{"formula": "Ni5Co2Fe5", "sg": "C2/m", "xc": "PBEsol", "remark": "another spin order may be lower", "total magnetic moment per formula unit [μB]": 19.26}
{"formula": "BaMg5Sb4", "sg": "P-3m1", "xc": "r2SCAN", "total magnetic moment per formula unit [μB]": 0.00}